Compound & Symmetry & Method & Electronic density of states near the Fermi level (within about 0.2 eV) [states/eV per atom] & Hill-averaged shear modulus G_H [GPa] & VRH Young's modulus [GPa] & Elastic constant C11 [GPa] & Elastic constant C12 [GPa] & Elastic constant C13 [GPa] \\
\hline
TaPt8 & #139 & DFT-PBEsol & 0.855 & 99.50 & 267.6 & 421.7 & 194.6 & 242.2 \\